Computed values

crystal  symmetry  functional  result
orthorhombic Ba$_2$SrCaSb$_2$O  Immm, orthorhombic  r2SCAN+rVV10  electron effective mass m$_n$* (density of states) 0.27 m0; N$_C$ (300 K) 3.6e+18 cm^-3; CB1–CB2 separation 0.96 eV; effective mass of holes 0.27 m0; hole DOS effective mass 0.50 m0; effective density of states in the valence band at room temperature 8.8e+18 cm^-3
monoclinic CsRbRuO$_4$  P2$_1$/m, monoclinic  DFT (r2SCAN)  electron effective mass m$_n$* (density of states) 16 m0; N$_C$ (300 K) 1.6e+21 cm^-3; separation between the lowest conduction band and the next one of the same spin 0.01 eV; hole DOS effective mass 23 m0; effective density of states in the valence band at room temperature 2.8e+21 cm^-3; spacing between the uppermost valence band and the next one of like spin 0.00 eV
cubic Ni(NO$_3$)$_2$ (nickel dinitrate)  Pa$\bar{3}$, cubic  r2SCAN+U  electron effective mass m$_n$* (density of states) 29 m0; N$_C$ (300 K) 3.9e+21 cm^-3; separation between the lowest conduction band and the next one of the same spin 0.00 eV; separation between E$_c$↑ and E$_c$↓ 0.01 eV; effective mass of holes 4.0 m0; hole DOS effective mass 4.7 m0
tetragonal K$_2$(N$_3$)Cl  P4/mbm, tetragonal  DFT (r2SCAN)  electron effective mass m$_n$* (density of states) 0.97 m0; N$_C$ (300 K) 2.4e+19 cm^-3; CB1–CB2 separation 0.33 eV; effective mass of holes 1.9 m0; hole DOS effective mass 3.7 m0; effective density of states in the valence band at room temperature 1.8e+20 cm^-3
monoclinic Al$_2$VBr$_8$  C2/c, monoclinic  r2SCAN+U+rVV10  electron effective mass m$_n$* (density of states) 11 m0; N$_C$ (300 K) 9e+20 cm^-3; separation between the lowest conduction band and the next one of the same spin 0.00 eV; effective mass of holes 44 m0; hole DOS effective mass 16 m0; effective density of states in the valence band at room temperature 1.7e+21 cm^-3
monoclinic C$_{15}$H$_{22}$N$_2$  P2$_1$, monoclinic  r2SCAN+rVV10  electron effective mass m$_n$* (density of states) 8.9 m0; N$_C$ (300 K) 6.6e+20 cm^-3; CB1–CB2 separation 0.00 eV; effective mass of holes 15 m0; hole DOS effective mass 7.8 m0; effective density of states in the valence band at room temperature 5.5e+20 cm^-3
monoclinic LiFe$_2$OF$_5$  Pc, monoclinic  r2SCAN+U  electron effective mass m$_n$* (density of states) 16 m0; N$_C$ (300 K) 1.6e+21 cm^-3; separation between the lowest conduction band and the next one of the same spin 0.00 eV; separation between E$_c$↑ and E$_c$↓ 0.10 eV; effective mass of holes 7.3 m0; hole DOS effective mass 7.1 m0
monoclinic Li$_3$Tl$_2$I$_5$  C2/m, monoclinic  r2SCAN+rVV10  electron effective mass m$_n$* (density of states) 0.94 m0; N$_C$ (300 K) 2.3e+19 cm^-3; CB1–CB2 separation 0.51 eV; effective mass of holes 0.73 m0; hole DOS effective mass 0.69 m0; effective density of states in the valence band at room temperature 1.4e+19 cm^-3
monoclinic SrGe(PO$_4$)$_2$  C2/m, monoclinic  DFT (r2SCAN)  electron effective mass m$_n$* (density of states) 0.66 m0; N$_C$ (300 K) 1.4e+19 cm^-3; CB1–CB2 separation 1.77 eV; effective mass of holes 2.1 m0; hole DOS effective mass 3.5 m0; effective density of states in the valence band at room temperature 1.6e+20 cm^-3
TaO2  I41/a  DFT (r2SCAN)  electron effective mass m$_n$* (density of states) 5.7 m0; N$_C$ (300 K) 3.4e+20 cm^-3; CB1–CB2 separation 0.00 eV; effective mass of holes 5.1 m0; hole DOS effective mass 5.9 m0; effective density of states in the valence band at room temperature 3.6e+20 cm^-3
tetragonal La$_2$AcO$_4$Br  P4/mmm, tetragonal  DFT (r2SCAN)  electron effective mass m$_n$* (density of states) 0.67 m0; N$_C$ (300 K) 1.4e+19 cm^-3; CB1–CB2 separation 1.38 eV; effective mass of holes 1.9 m0; hole DOS effective mass 8.2 m0; effective density of states in the valence band at room temperature 5.9e+20 cm^-3
monoclinic In$_2$Se$_3$ (diindium triselenide)  Cc, monoclinic  r2SCAN+rVV10  electron effective mass m$_n$* (density of states) 0.15 m0; N$_C$ (300 K) 1.4e+18 cm^-3; CB1–CB2 separation 0.87 eV; effective mass of holes 0.72 m0; hole DOS effective mass 1.3 m0; effective density of states in the valence band at room temperature 3.6e+19 cm^-3
monoclinic C$_{13}$H$_{15}$F$_3$N$_2$OS  P2$_1$, monoclinic  r2SCAN+rVV10  electron effective mass m$_n$* (density of states) 14 m0; N$_C$ (300 K) 1.3e+21 cm^-3; CB1–CB2 separation 0.00 eV; effective mass of holes 15 m0; hole DOS effective mass 10 m0; effective density of states in the valence band at room temperature 8e+20 cm^-3
triclinic C$_7$H$_7$NO$_3$  P$\bar{1}$, triclinic  r2SCAN+rVV10  electron effective mass m$_n$* (density of states) 5.6 m0; N$_C$ (300 K) 3.3e+20 cm^-3; CB1–CB2 separation 0.09 eV; effective mass of holes 2.5 m0; hole DOS effective mass 2.8 m0; effective density of states in the valence band at room temperature 1.2e+20 cm^-3
orthorhombic Sr$_2$ScInTe$_5$  Cmc2$_1$, orthorhombic  r2SCAN+rVV10  electron effective mass m$_n$* (density of states) 0.51 m0; N$_C$ (300 K) 9.1e+18 cm^-3; CB1–CB2 separation 0.10 eV; effective mass of holes 0.83 m0; hole DOS effective mass 0.88 m0; effective density of states in the valence band at room temperature 2.1e+19 cm^-3
YTa3O9  Pnma  DFT (r2SCAN)  electron effective mass m$_n$* (density of states) 2.6 m0; N$_C$ (300 K) 1.1e+20 cm^-3; CB1–CB2 separation 0.00 eV; effective mass of holes 2.3 m0; hole DOS effective mass 2.1 m0; effective density of states in the valence band at room temperature 7.5e+19 cm^-3
tetragonal Fr$_2$HgCl$_2$F$_2$  I4/mmm, tetragonal  r2SCAN+rVV10  electron effective mass m$_n$* (density of states) 0.54 m0; N$_C$ (300 K) 1e+19 cm^-3; CB1–CB2 separation 3.44 eV; effective mass of holes 2.6 m0; hole DOS effective mass 4.4 m0; effective density of states in the valence band at room temperature 2.3e+20 cm^-3
monoclinic Sn$_2$SeBrCl  P2/c, monoclinic  r2SCAN+rVV10  electron effective mass m$_n$* (density of states) 0.35 m0; N$_C$ (300 K) 5.2e+18 cm^-3; CB1–CB2 separation 0.60 eV; effective mass of holes 0.31 m0; hole DOS effective mass 0.37 m0; effective density of states in the valence band at room temperature 5.7e+18 cm^-3
triclinic CoBO$_3$  P$\bar{1}$, triclinic  r2SCAN+U  electron effective mass m$_n$* (density of states) 24 m0; N$_C$ (300 K) 2.9e+21 cm^-3; separation between the lowest conduction band and the next one of the same spin 0.00 eV; effective mass of holes 3.7 m0; hole DOS effective mass 7.6 m0; effective density of states in the valence band at room temperature 5.3e+20 cm^-3
orthorhombic TcCl$_4$ (technetium tetrachloride)  Pbca, orthorhombic  r2SCAN+rVV10  electron effective mass m$_n$* (density of states) 11 m0; N$_C$ (300 K) 9.6e+20 cm^-3; separation between the lowest conduction band and the next one of the same spin 0.00 eV; effective mass of holes 41 m0; hole DOS effective mass 12 m0; effective density of states in the valence band at room temperature 1e+21 cm^-3
triclinic CoSiF$_6$·6H$_2$O  P$\bar{1}$, triclinic  r2SCAN+U+rVV10  electron effective mass m$_n$* (density of states) 21 m0; N$_C$ (300 K) 2.4e+21 cm^-3; separation between the lowest conduction band and the next one of the same spin 0.78 eV; separation between E$_c$↑ and E$_c$↓ 0.73 eV; hole DOS effective mass 18 m0; effective density of states in the valence band at room temperature 2e+21 cm^-3
C12H15Br3  P-1  r2SCAN+rVV10  electron effective mass m$_n$* (density of states) 2.7 m0; N$_C$ (300 K) 1.1e+20 cm^-3; CB1–CB2 separation 0.09 eV; effective mass of holes 2.5 m0; hole DOS effective mass 3.2 m0; effective density of states in the valence band at room temperature 1.4e+20 cm^-3
triclinic C$_{15}$H$_{14}$N$_2$OS  P$\bar{1}$, triclinic  r2SCAN+rVV10  electron effective mass m$_n$* (density of states) 5.7 m0; N$_C$ (300 K) 3.4e+20 cm^-3; CB1–CB2 separation 0.11 eV; effective mass of holes 30 m0; hole DOS effective mass 14 m0; effective density of states in the valence band at room temperature 1.4e+21 cm^-3
orthorhombic Rb$_2$UOS$_3$  Immm, orthorhombic  r2SCAN+rVV10  electron effective mass m$_n$* (density of states) 9.6 m0; N$_C$ (300 K) 7.5e+20 cm^-3; CB1–CB2 separation 0.00 eV; effective mass of holes 1.3 m0; hole DOS effective mass 3.8 m0; effective density of states in the valence band at room temperature 1.9e+20 cm^-3
natisite-type Li$_2$TiGeO$_5$  -  DFT (r2SCAN)  electron effective mass m$_n$* (density of states) 5.6 m0; N$_C$ (300 K) 3.3e+20 cm^-3; CB1–CB2 separation 0.00 eV; effective mass of holes 1.7 m0; hole DOS effective mass 1.7 m0; effective density of states in the valence band at room temperature 5.7e+19 cm^-3
HgRbCsF6  P3m1  DFT (r2SCAN)  electron effective mass m$_n$* (density of states) 17 m0; N$_C$ (300 K) 1.7e+21 cm^-3; separation between the lowest conduction band and the next one of the same spin 0.03 eV; effective mass of holes 23 m0; hole DOS effective mass 18 m0; effective density of states in the valence band at room temperature 1.9e+21 cm^-3
EuVO4  I41/amd  DFT (r2SCAN)  electron effective mass m$_n$* (density of states) 11 m0; N$_C$ (300 K) 9.5e+20 cm^-3; separation between the lowest conduction band and the next one of the same spin 0.00 eV; separation between E$_c$↑ and E$_c$↓ 2.66 eV; effective mass of holes 6.5 m0; hole DOS effective mass 6.2 m0
monoclinic Na$_2$PuGeS$_4$  P2/m, monoclinic  DFT (r2SCAN)  electron effective mass m$_n$* (density of states) 19 m0; N$_C$ (300 K) 2e+21 cm^-3; separation between the lowest conduction band and the next one of the same spin 0.00 eV; effective mass of holes 1.2 m0; hole DOS effective mass 4.2 m0; effective density of states in the valence band at room temperature 2.2e+20 cm^-3
hexagonal Ra$_2$(NO$_3$)(OH)$_3$  P$\bar{6}$2m, hexagonal  DFT (r2SCAN)  electron effective mass m$_n$* (density of states) 6.1 m0; N$_C$ (300 K) 3.8e+20 cm^-3; CB1–CB2 separation 2.98 eV; effective mass of holes 1.3 m0; hole DOS effective mass 1.3 m0; effective density of states in the valence band at room temperature 3.8e+19 cm^-3
Ag3CoCl2F6  P-1  r2SCAN+U  electron effective mass m$_n$* (density of states) 4.2 m0; N$_C$ (300 K) 2.1e+20 cm^-3; separation between the lowest conduction band and the next one of the same spin 0.02 eV; effective mass of holes 3.1 m0; hole DOS effective mass 4.4 m0; effective density of states in the valence band at room temperature 2.3e+20 cm^-3
orthorhombic K$_2$HgCl$_4$·H$_2$O  Pbam, orthorhombic  DFT (r2SCAN)  electron effective mass m$_n$* (density of states) 0.67 m0; N$_C$ (300 K) 1.4e+19 cm^-3; CB1–CB2 separation 0.42 eV; effective mass of holes 5.4 m0; hole DOS effective mass 6.7 m0; effective density of states in the valence band at room temperature 4.3e+20 cm^-3
Ba5Ta4O15  P-3m1  DFT (r2SCAN)  electron effective mass m$_n$* (density of states) 1.7 m0; N$_C$ (300 K) 5.4e+19 cm^-3; CB1–CB2 separation 0.04 eV; effective mass of holes 3.4 m0; hole DOS effective mass 2.9 m0; effective density of states in the valence band at room temperature 1.2e+20 cm^-3